Computed values

[DFT (r2SCAN)] Th4Ir4Pd3Pt (space group Pmmm): unit cell volume (Z = 1) = 242.9 Å³